When HfO$_2$ (space group Pbcn, orthorhombic) (start: r²SCAN, carriers: holes) is calculated with G₀W₀@r²SCAN, the hole mass by G0W0, in the lightest direction is 2.34 mₑ, the hole mass by G0W0, in the heaviest direction is 3.96 mₑ, the assured density-of-states mass of the holes by G0W0 is 5.95 mₑ, the complexity factor of the holes by G0W0 is 4.3 and the assured complexity factor of the holes by G0W0 is 3.6.